Computed values

Task: estimate the r2SCAN result for AlPt2Sr2Li (Ibam, #72).
Answer: 450 nm reflectance 37 %, 550 nm reflectance 60 %, 633 nm reflectance 62 % and 650 nm reflectance 62 %